Computed values

crystal	space group	case	method	result
YAlO3	R-3c	at 300 K	DFT (r2SCAN)	κ_L ∥ a (within one 100 nm grain) 3.5 W/m-K; intragranular κ_lat along the b axis (grain size 100 nm) 3.5 W/m-K; phonon thermal conductivity in the c direction inside one 100 nm grain 4.4 W/m-K
CrCuBaSe₃	P2₁/m	at 300 K	DFT (r2SCAN)	κ_L ∥ a (within one 100 nm grain) 0.98 W/m-K; intragranular κ_lat along the b axis (grain size 100 nm) 2.3 W/m-K; phonon thermal conductivity in the c direction inside one 100 nm grain 1.1 W/m-K
Cu2HgSnSe2S2	C2	at 300 K	DFT (r2SCAN)	κ_L ∥ a (within one 100 nm grain) 0.85 W/m-K; intragranular κ_lat along the b axis (grain size 100 nm) 1.0 W/m-K; phonon thermal conductivity in the c direction inside one 100 nm grain 1.1 W/m-K
HgK₄P₂	R-3m	at 300 K	r²SCAN+rVV10	κ_L ∥ a (within one 100 nm grain) 1.1 W/m-K; intragranular κ_lat along the b axis (grain size 100 nm) 1.1 W/m-K; phonon thermal conductivity in the c direction inside one 100 nm grain 1.0 W/m-K
ordered Mg₀.₅Hg₀.₅Se	Pmn2₁	at 300 K	r²SCAN+rVV10	κ_L ∥ a (within one 100 nm grain) 0.99 W/m-K; intragranular κ_lat along the b axis (grain size 100 nm) 0.36 W/m-K; phonon thermal conductivity in the c direction inside one 100 nm grain 0.54 W/m-K
BiNiO₅As	P-1	at 600 K	r²SCAN+U	κ_L ∥ a (within one 100 nm grain) 1.9 W/m-K; intragranular κ_lat along the b axis (grain size 100 nm) 2.0 W/m-K; phonon thermal conductivity in the c direction inside one 100 nm grain 1.9 W/m-K
MgCaBaSb₂	Cmc2₁	at 300 K	r²SCAN+rVV10	κ_L ∥ a (within one 100 nm grain) 2.0 W/m-K; intragranular κ_lat along the b axis (grain size 100 nm) 1.4 W/m-K; phonon thermal conductivity in the c direction inside one 100 nm grain 1.2 W/m-K
GaCoLa₃S₇	P6₃	at 300 K	DFT (r2SCAN)	κ_L ∥ a (within one 100 nm grain) 0.88 W/m-K; intragranular κ_lat along the b axis (grain size 100 nm) 0.88 W/m-K; phonon thermal conductivity in the c direction inside one 100 nm grain 1.3 W/m-K
SnBi₂CaO₈	Cmmm	at 300 K	DFT (r2SCAN)	κ_L ∥ a (within one 100 nm grain) 7.1 W/m-K; intragranular κ_lat along the b axis (grain size 100 nm) 5.4 W/m-K; phonon thermal conductivity in the c direction inside one 100 nm grain 8.4 W/m-K
ZnCu₂SiTe₂S₂	Fmm2	at 300 K	DFT (r2SCAN)	κ_L ∥ a (within one 100 nm grain) 2.9 W/m-K; intragranular κ_lat along the b axis (grain size 100 nm) 2.6 W/m-K; phonon thermal conductivity in the c direction inside one 100 nm grain 1.8 W/m-K
Mo₂MnMgN₄	P2/c	at 300 K	DFT (r2SCAN)	κ_L ∥ a (within one 100 nm grain) 6.7 W/m-K; intragranular κ_lat along the b axis (grain size 100 nm) 26 W/m-K; phonon thermal conductivity in the c direction inside one 100 nm grain 24 W/m-K
BaN₃Cl	P2₁/m	at 300 K	DFT (r2SCAN)	κ_L ∥ a (within one 100 nm grain) 1.9 W/m-K; phonon thermal conductivity in the c direction inside one 100 nm grain 1.2 W/m-K
Al₃CuAs₂Se₂	P-4m2	at 600 K	DFT (r2SCAN)	κ_L ∥ a (within one 100 nm grain) 3.5 W/m-K; intragranular κ_lat along the b axis (grain size 100 nm) 3.5 W/m-K; phonon thermal conductivity in the c direction inside one 100 nm grain 1.2 W/m-K
ordered Mg₂.₅Zn₀.₅N₂	Pmmn	at 600 K	DFT (r2SCAN)	κ_L ∥ a (within one 100 nm grain) 3.0 W/m-K; intragranular κ_lat along the b axis (grain size 100 nm) 3.0 W/m-K; phonon thermal conductivity in the c direction inside one 100 nm grain 2.9 W/m-K
Sn2SeS3	Cm	at 600 K	r²SCAN+rVV10	κ_L ∥ a (within one 100 nm grain) 1.3 W/m-K; intragranular κ_lat along the b axis (grain size 100 nm) 4.0 W/m-K; phonon thermal conductivity in the c direction inside one 100 nm grain 3.9 W/m-K
Tm2S3	R-3c	at 600 K	DFT (r2SCAN)	κ_L ∥ a (within one 100 nm grain) 1.8 W/m-K; intragranular κ_lat along the b axis (grain size 100 nm) 1.8 W/m-K; phonon thermal conductivity in the c direction inside one 100 nm grain 2.1 W/m-K